DFT results

r2SCAN+rVV10 gives TlHg<sub>3</sub>Cl<sub>7</sub> (C2/m, #12) a unit cell volume of 584.8 Å³ and a number of atoms in the cell of 22. PET-OMat-S (machine-learned potential) predicts that MnGa2 (P6/mmm) (remark: doubtful: it relaxed to a cell whose proportions differ from the given one's by over 8%) has a unit cell volume of 45.18 Å³, a number of atoms in the cell of 3 and a volume per atom of 15.06 Å³. MACE-MPA-0 (machine-learned potential) gives Hg2SeTe (P3m1) a unit cell volume (4 atoms) of 136.2 Å³. LDA gives AgAlS<sub>2</sub> (P3m1, #156) a unit cell volume of 69.59 Å³ and a number of formula units Z of 1. r²SCAN gives Sc3HgO (Pm-3m) a unit cell volume (Z = 1) of 85.00 Å³. LDA predicts that Ag<sub>2</sub>CuAsTe<sub>4</sub> (I-4, #82) has a unit cell volume of 458.0 Å³ and a number of atoms in the cell of 16. rVV10 predicts that MgRhPtAl (F-43m, #216) has a unit cell volume (Z = 4) of 236.5 Å³ and a volume per atom of 14.78 Å³. LDA gives FeOCl-type ZrNI a unit cell volume of 138.2 Å³, a number of formula units Z of 2 and a volume per atom of 23.03 Å³. PBE predicts that Li<sub>6</sub>SbBi (R-3m, #166) has a unit cell volume (hexagonal axes, Z = 3) of 442.4 Å³. r²SCAN gives VRu<sub>2</sub>B (P-1, #2) a unit cell volume (Z = 4) of 182.9 Å³ and a volume per atom of 11.43 Å³. PBEsol gives CsRb<sub>2</sub>BiF<sub>6</sub> (R3, #146) a unit cell volume (hexagonal axes) of 701.5 Å³ and a number of formula units Z of 3. r2SCANh predicts that K2HgGeO4 (I-4) has a unit cell volume (16 atoms) of 265.8 Å³ and a volume per atom of 16.61 Å³. r2SCAN+rVV10 predicts that CaCuBi (P63mc) has a unit cell volume (6 atoms) of 144.1 Å³. vdW-DF2 gives PbO2 (Fm-3m) a unit cell volume of 170.9 Å³ and a number of formula units Z of 4. SevenNet-0 (machine-learned potential) predicts that Mn5Fe2Ni3 (Cmmm) has a unit cell volume (Z = 2) of 238.9 Å³. rVV10 gives Hg<sub>5</sub>SSe<sub>2</sub>Te<sub>2</sub> (R3m, #160) a unit cell volume (hexagonal axes, 30 atoms) of 982.9 Å³. MS-PBEl gives Ga<sub>2</sub>AlNP<sub>2</sub> (I-4m2, #119) (remark: doubtful: the cell isn't fully relaxed) a unit cell volume (Z = 2) of 207.6 Å³. LDA predicts that CoV2Se4 (C2/m) has a unit cell volume (14 atoms) of 222.5 Å³. PBE+D3(BJ) predicts that AuTlS<sub>2</sub> (P3m1, #156) has a unit cell volume of 101.2 Å³ and a number of atoms in the cell of 4. r²SCAN predicts that La<sub>3</sub>Cu<sub>2</sub>Ag (P4/mmm, #123) has a unit cell volume (6 atoms) of 152.4 Å³. r²SCAN gives BaCa<sub>6</sub>O(AsO<sub>4</sub>)<sub>4</sub> (R-3m, #166) a unit cell volume (hexagonal axes, 84 atoms) of 1181 Å³ and a volume per atom of 14.06 Å³. r2SCAN+D4 predicts that Ga<sub>2</sub>PN (P-4m2, #115) has a unit cell volume of 61.28 Å³, a number of formula units Z of 1 and a volume per atom of 15.32 Å³. LDA predicts that N<sub>2</sub>OCl (R-3m, #166) has a unit cell volume (hexagonal axes) of 297.3 Å³ and a number of atoms in the cell of 24. PET-OMAD-S (machine-learned potential) gives TiTaN<sub>2</sub> (P4/mmm, #123) a unit cell volume of 39.72 Å³ and a number of formula units Z of 1.